DFT results

TaNbO4 (C2/m) by r2SCAN with the gap of HSE06, with independent particles -> highest principal long-wave refractive index 3.10, energy of the single oscillator that stands for its dispersion 2.5 eV